DFT results

formula & space group & theory & result \\
\hline
F$_{4}$O$_{2}$Rb$_{2}$Re & C2/m & r2SCAN meta-GGA & m*$_{DOS}$ (electrons) 36 m_0; CB effective density of states at 300 K 5.4e+21 per cm³; spacing of the two lowest conduction bands in the spin channel of the CBM 0.54 eV; valence-band density-of-states effective mass 32 m_0; effective DOS N$_{v}$ (T = 300 K) 4.6e+21 per cm³; energy separation to the next valence band of the same spin 1.59 eV \\
Ca$_{4}$O$_{5}$Zn & I4 & r2SCAN meta-GGA & m*$_{DOS}$ (electrons) 0.44 m_0; CB effective density of states at 300 K 7.3e+18 per cm³; CB1–CB2 separation 1.99 eV; hole effective mass m$_{p}$* 2.8 m_0; valence-band density-of-states effective mass 16 m_0; effective DOS N$_{v}$ (T = 300 K) 1.5e+21 per cm³ \\
FeO$_{8}$W$_{2}$Y & P-1 & r2SCAN+U & m*$_{DOS}$ (electrons) 6.6 m_0; CB effective density of states at 300 K 4.2e+20 per cm³; spacing of the two lowest conduction bands in the spin channel of the CBM 0.02 eV; hole effective mass m$_{p}$* 8.9 m_0; valence-band density-of-states effective mass 5.9 m_0; effective DOS N$_{v}$ (T = 300 K) 3.6e+20 per cm³ \\
SrPuNbO6 & P-31c & r2SCAN meta-GGA & m*$_{DOS}$ (electrons) 24 m_0; CB effective density of states at 300 K 2.9e+21 per cm³; spacing of the two lowest conduction bands in the spin channel of the CBM 0.00 eV; hole effective mass m$_{p}$* 30 m_0; valence-band density-of-states effective mass 13 m_0; effective DOS N$_{v}$ (T = 300 K) 1.2e+21 per cm³ \\
Br$_{3}$NP$_{2}$Sr$_{6}$ & C2/m & r2SCAN+rVV10 & m*$_{DOS}$ (electrons) 1.3 m_0; CB effective density of states at 300 K 3.7e+19 per cm³; CB1–CB2 separation 0.40 eV; hole effective mass m$_{p}$* 4.0 m_0; valence-band density-of-states effective mass 6.9 m_0; effective DOS N$_{v}$ (T = 300 K) 4.5e+20 per cm³ \\
Cl$_{6}$CrIn$_{2}$Na & P2$_{1}$/c & r2SCAN+U+rVV10 & m*$_{DOS}$ (electrons) 2.8 m_0; CB effective density of states at 300 K 1.2e+20 per cm³; spacing of the two lowest conduction bands in the spin channel of the CBM 0.07 eV; hole effective mass m$_{p}$* 2.4 m_0; valence-band density-of-states effective mass 6.2 m_0; effective DOS N$_{v}$ (T = 300 K) 3.8e+20 per cm³ \\
Cl$_{7}$Li$_{2}$Mn$_{2}$ & C2/m & r2SCAN+U+rVV10 & m*$_{DOS}$ (electrons) 1.2 m_0; CB effective density of states at 300 K 3.2e+19 per cm³; spacing of the two lowest conduction bands in the spin channel of the CBM 0.02 eV; hole effective mass m$_{p}$* 1.6 m_0; valence-band density-of-states effective mass 2.7 m_0; effective DOS N$_{v}$ (T = 300 K) 1.1e+20 per cm³ \\
LiPPb & R-3m & r2SCAN+rVV10 & m*$_{DOS}$ (electrons) 1.4 m_0; CB effective density of states at 300 K 4.3e+19 per cm³; CB1–CB2 separation 0.12 eV; hole effective mass m$_{p}$* 0.43 m_0; valence-band density-of-states effective mass 0.51 m_0; effective DOS N$_{v}$ (T = 300 K) 9.1e+18 per cm³ \\